Within r²SCAN+rVV10, GeSiSe₃ (C2/m) is found to have a ΔH_f of -0.34 eV per atom. Within r²SCAN with HSE06 band edges, a substitutional fluorine impurity at the oxygen site in A-type yttrium sesquioxide (site 2d at 1/3 2/3 0.65, in the growth that favours it most) is found to have a defect formation energy at mid-gap of -1.07 eV. Within DFT-r2SCAN, Au₃In₂ (P3̄m1) is found to have a ħω_p (intraband, unscreened) of 6.97 eV, a minimum principal-axis bare plasma energy ħω_p,min of 6.43 eV, an energy of the lowest-lying plasmon of 10.69 eV, a plasmonic quality factor −ε_1/ε_2 at 633 nm of 0.95, a fraction of incident sunlight absorbed by an opaque specimen of 24 % and a visible light transmittance of a 10 nm film of 22 %. Ga5N2PAs2 (Cm) was studied in HISS+SOC, where its atomic volume equals 16.7 A^3/atom. Within Boltzmann equation in the hybrid HSE06, with Mo's mass set to 27, Mo2O3 (R-3c) (temperature: 300, mass of: Mo, mass: 27.0) (remark: without scattering by electrons) is found to have an average lattice thermal conductivity at 300 K from the Boltzmann transport equation (HSE06, mass of one element changed) of 61.01 W/(m·K), a phonon thermal conductivity κ_ph in the best heat-conducting direction at 300 K from HSE06 Boltzmann transport, with the mass of one atomic species altered of 77.45 W/(m·K), a phonon thermal conductivity κ_ph in the lowest-κ direction at 300 K, from the Boltzmann equation with the HSE06 hybrid functional and a modified mass for one element of 52.79 W/(m·K), a lattice thermal conductivity anisotropy ratio κ_max/κ_min at 300 K (BTE, HSE06, one element's mass changed) of 1.47, an isotopically pure κ_lat at 300 K (orientational average, phonon BTE, HSE06, mass substitution on one element) of 64.91 W/(m·K) and an a-axis phonon thermal conductivity κ_ph at T = 300 K from HSE06 Boltzmann transport with one element's mass artificially changed of 52.79 W/(m·K). Within r²SCAN+rVV10 shifted to the HSE06 gap, KTlSnSe₂ (C2/m) is found to have a refractive index at 7° from [001] at a wavelength of 589 nm of 2.88, a n_b(589 nm) of 2.88 and an index of refraction at 589 nm approximately perpendicular to the bc-plane of 3.07. OsO₃ (osmium(VI) oxide) (P6/mmm) was studied in r²SCAN+SOC, where its computed E_g equals 0.00 eV. Within r²SCAN+rVV10 with HSE06 band edges, Pm-3m RbCaF3(100) on Pnma SrIn2O4(001) is found to have a band offset VBM(RbCaF₃) − VBM(SrIn₂O₄) of -3.00 eV and a band offset CBM(RbCaF₃) − CBM(SrIn₂O₄) of 2.23 eV. Within r²SCAN+rVV10 with HSE06 band edges, a vacancy on the nitrogen sublattice in C₁₀H₁₄N₈O₄S₂ (P2₁/c) (site 4e at 0.04 0.16 0.6, in equilibrium with the phases into which the crystal would decompose) (remark: further charges may be stable) is found to have a defect formation energy at mid-gap of 2.75 eV. Within r²SCAN with HSE06 band edges, a titanium antisite on the strontium site in K2NiF4-type distrontium titanate (remark: further charges may be stable) is found to have an ε(+2/+1) − E_v of 3.38 eV. Within DFT-r2SCAN, YNb₃O₆ (P6₃22) (remark: without LO-TO splitting) is found to have a highest Γ-point phonon frequency of 714 cm^-1. Au₂SnF₈ (P1̄) was studied in r²SCAN + SOC (remark: The undoped crystal's own electrons and holes change the coefficient by 10 μV/K or more up to 10¹⁸ per cm³ at 900 K, and the second set's often at heavier doping and lower temperature too. Those values hang on the gap, and on giving electrons and holes the same relaxation time. r2SCAN usually makes a gap too narrow. HSE06 gives these bands a gap of 3.03 eV; The holes are so heavy that they may hop rather than move in bands, which the calculation assumes), where its Seebeck coefficient along the most conductive principal axis at 900 K without doping equals -990 μV K⁻¹, its thermoelectric power of the undoped crystal along its second-best conducting axis at 900 K equals -305 μV K⁻¹ and its Seebeck coeff. (intrinsic, 3rd most conductive direction, 900 K) equals -66 μV K⁻¹.